First-principles data

formula & space group & system & theory & remark & result \\
\hline
spinel Mg$_2$GeO$_4$ & - & v$_{O}$ defect & DFT-HSE06 & further charges may be stable & (2+/+) level relative to the valence band maximum 2.23 eV; (2+/+) level's depth below the conduction band minimum 2.99 eV; (+/0) level relative to the valence band maximum 2.51 eV; (+/0) level's depth below the conduction band minimum 2.71 eV \\
AgAuTe2S2 & P2/c & - & r2SCAN+rVV10 & - & lightness in the CIE L*a*b* color space 72; a* coordinate in CIELAB color space 0.00; b* coordinate in CIELAB colour space 4; C* value in CIELAB color space 4 \\